Computed values

| Compound | Symmetry | Theory | Unit cell volume [Å³] | Number of formula units Z |
|---|---|---|---|---|
| CsRbLaRuO$_{6}$ | F-43m | SCAN+rVV10 | 629.5 | 4 |